SnGeS2Se2 (space group No. 6) by PET-MAD-S 1.6+D3(BJ) (machine-learned potential) => volume of the conventional unit cell 136.5 Å³, number of formula units Z 1
ZrSiO4 (space group Cmmm) by LDA => volume of the conventional unit cell (12 atoms) 121.3 Å³, volume per atom 10.11 Å³
TiMoVC2 (space group No. 160) by GGA-PBEsol => volume of the conventional unit cell (hexagonal axes, 15 atoms) 163.4 Å³
cubic RbSrCl3 by rev-vdW-DF2 => volume of the conventional unit cell 177.3 Å³, number of atoms in the cell 5
MgCd2ZnS3O (space group No. 6) by GGA-PBEsol => volume of the conventional unit cell (Z = 1) 161.0 Å³
Cd3Ga3Si2SbO14 (space group No. 150) by r²SCAN => volume of the conventional unit cell (Z = 1) 278.6 Å³, volume per atom 12.11 Å³
Ge4Se7O (space group No. 1) by r²SCAN => volume of the conventional unit cell (12 atoms) 322.7 Å³
rock-salt CdTe (space group Fm-3m) by GGA-PBEsol => volume of the conventional unit cell 216.7 Å³, number of formula units Z 4, volume per atom 27.09 Å³
Co7Pt6 (space group No. 166) by r²SCAN => volume of the conventional unit cell (hexagonal axes) 509.3 Å³, number of atoms in the cell 39
PbSi3Ge4 (space group No. 38) by SevenNet-0 (machine-learned potential) => volume of the conventional unit cell 393.5 Å³, number of formula units Z 2, volume per atom 24.59 Å³
HgAsP (space group R3m) by r²SCAN => volume of the conventional unit cell (hexagonal axes, 9 atoms) 234.9 Å³, volume per atom 26.09 Å³
Sn4B2TeSe (space group P-6m2) by r²SCAN => volume of the conventional unit cell 166.2 Å³, number of formula units Z 1, volume per atom 20.77 Å³
Si3B4 (space group No. 2) by r²SCAN => volume of the conventional unit cell (42 atoms) 523.7 Å³
ordered Hf0.5Zr0.5Ni3 (space group No. 194) by r²SCAN => volume of the conventional unit cell 203.0 Å³, number of atoms in the cell 16, volume per atom 12.69 Å³
YAgTe2 (space group No. 5) by r2SCAN+rVV10 => volume of the conventional unit cell (16 atoms) 463.5 Å³
LaNiCd (space group P-62m) by GGA-PBEsol => volume of the conventional unit cell 190.6 Å³, number of formula units Z 3
Zr3In (space group No. 47) by PET-OMat-S (machine-learned potential) => volume of the conventional unit cell (Z = 1) 90.86 Å³
SnGeO2 (space group P4/nmm) by rev-vdW-DF2 => volume of the conventional unit cell 135.6 Å³, number of atoms in the cell 8
Hf3GeO8 (space group No. 12) by LDA => volume of the conventional unit cell 273.6 Å³, number of atoms in the cell 24, volume per atom 11.40 Å³
V2CoNi3 (space group No. 123) by GGA-PBEsol => volume of the conventional unit cell 66.44 Å³, number of formula units Z 1
Y4Pt4GaSn (space group No. 128) by r²SCAN => volume of the conventional unit cell (20 atoms) 431.2 Å³, volume per atom 21.56 Å³
magnesium germanium nitride (space group No. 166) by PET-OMat-S+D3(BJ) (machine-learned potential) => volume of the conventional unit cell (hexagonal axes) 113.0 Å³, number of atoms in the cell 12, volume per atom 9.418 Å³
LiSrMn2F11 (space group I4/mcm) by PBE+U => volume of the conventional unit cell 828.0 Å³, number of atoms in the cell 60
ordered In0.5Al1.5O3 (space group No. 33) by r²SCAN => volume of the conventional unit cell 402.4 Å³, number of atoms in the cell 40, volume per atom 10.06 Å³
Sn3HgSeTe3 (space group No. 38) by SCAN => volume of the conventional unit cell 499.3 Å³, number of atoms in the cell 16
SnGeSi (space group No. 12) by GGA-PBEsol => volume of the conventional unit cell 303.0 Å³, number of formula units Z 4
Sr2CoGe (space group No. 160) by HSE => volume of the conventional unit cell (hexagonal axes) 368.0 Å³, number of atoms in the cell 12
CdZn7S4Se4 (space group No. 156) by PET-OMat-S (machine-learned potential) => volume of the conventional unit cell 361.4 Å³, number of atoms in the cell 16
LaMn2Ge2 (space group Fmmm) by r²SCAN => volume of the conventional unit cell (20 atoms) 402.4 Å³
celestine (SrSO4) (space group Pnma) by GGA-PBE => volume of the conventional unit cell (24 atoms) 322.1 Å³, volume per atom 13.42 Å³
vacancy-ordered double perovskite cesium hexachlorotungstate(IV) by GGA-PBEsol => volume of the conventional unit cell 1043 Å³, number of formula units Z 4
BeAlCo2 (space group No. 225) by PET-OMat-S (machine-learned potential) => volume of the conventional unit cell (16 atoms) 164.2 Å³